First-principles data

formula, symmetry, functional, unit cell volume [Å³], number of formula units Z
dialuminum triselenide (Al2Se3), Cc, DFT (PBE), 522.0, 4